DFT results

Calculations on MgH<sub>3</sub>SCl<sub>3</sub> (R3m, #160) with r2SCAN yield a net magnetic moment of 0.0 μB per atom.
With r2SCAN+rVV10, we obtain for KTlCl (Cmcm) a net magnetic moment of 0.0 μB per atom.